Calculated properties

Ca2GaGeAs (space group P2_1/m) / r²SCAN+rVV10 / interband contribution to ε2 at 0.5 eV 0.01 / interband contribution to ε2 at 0.75 eV 0.08 / interband contribution to ε2 at 1 eV 5.6 / interband contribution to ε2 at 1.25 eV 12 / interband contribution to ε2 at 1.5 eV 12 / interband contribution to ε2 at 2 eV 14